Calculated properties

* Sn3Pt2 (P21/m, No. 11): CHGNet 0.3.0 (machine-learned potential) volume of the unit cell (Z = 2) 232.8 Å³, volume per atom 23.28 Å³
* CuIrLaCa (P3m1, No. 156): r2SCAN+SOC volume of the unit cell 97.65 Å³, number of formula units Z 1
* LaTaNbCu2 (I-4m2): PET-OMAD-S (machine-learned potential) volume of the unit cell (Z = 2) 189.8 Å³
* RbF (rubidium fluoride) (R3m, No. 160): r2SCAN+rVV10 volume of the unit cell (hexagonal axes) 260.3 Å³, number of atoms in the cell 12
* ZnMgO2 (I41/amd, No. 141): GGA-PBEsol volume of the unit cell 152.8 Å³, number of formula units Z 4, volume per atom 9.548 Å³
* Mg2GeSe4 (Pnma, No. 62): DFT-LDA volume of the unit cell (28 atoms) 640.1 Å³
* Sc6CuAuAl4 (I4/mmm): r2SCAN-L volume of the unit cell 451.6 Å³, number of formula units Z 2
* epsilon-SnAg3: PET-MAD-S 1.6 (machine-learned potential) volume of the unit cell 150.9 Å³, number of formula units Z 2
* MnFe2Cd (P4/mmm): HISS volume of the unit cell (4 atoms) 65.05 Å³
* WSbO5 (I-4m2, No. 119): r2SCAN+rVV10 volume of the unit cell (Z = 2) 209.4 Å³
* PtSrO3 (Imma, No. 74): GGA-PBEsol volume of the unit cell (Z = 4) 247.0 Å³
* CdTe (cadmium telluride) (C2, No. 5): PET-OMat-S (machine-learned potential) volume of the unit cell 387.8 Å³, number of formula units Z 6
* Al2Cd3MgCa6 (I4mm, No. 107): SevenNet-0 (machine-learned potential) volume of the unit cell 679.1 Å³, number of formula units Z 2, volume per atom 28.30 Å³
* FeMn2Ge3 (Cmmm, No. 65): HSE (remark: doubtful) volume of the unit cell 206.8 Å³, number of formula units Z 2, volume per atom 17.24 Å³
* NbP4S10Cl5 (P-1, No. 2): r2SCAN+rVV10 volume of the unit cell 991.2 Å³, number of atoms in the cell 40
* Pb4SeBr6 (Cm): r²SCAN volume of the unit cell (Z = 2) 701.8 Å³
* C7H8CuIN2O (P-1, No. 2): r2SCAN+rVV10 volume of the unit cell 429.2 Å³, number of formula units Z 2, volume per atom 10.73 Å³
* SnLu2O (P4/nmm, No. 129): SevenNet-l3i5 (machine-learned potential) volume of the unit cell (Z = 2) 162.8 Å³
* CoRe3 (P63/mmc, No. 194): r²SCAN volume of the unit cell (Z = 2) 108.3 Å³
* AuAg5 (Pmmm, No. 47): r2SCAN+rVV10 volume of the unit cell 101.7 Å³, number of atoms in the cell 6
* strontianite (SrCO3) (Pnma): r2SCAN0 volume of the unit cell (Z = 4) 255.4 Å³, volume per atom 12.77 Å³
* MnSnS3 (P21/m, No. 11): GGA-PBEsol volume of the unit cell 204.4 Å³, number of formula units Z 2, volume per atom 20.44 Å³
* Cu3Ag5 (Pmm2, No. 25): EAM (force field) volume of the unit cell 123.7 Å³, number of formula units Z 1
* VCaO3 (Cmcm, No. 63): DFT-LDA volume of the unit cell (20 atoms) 321.1 Å³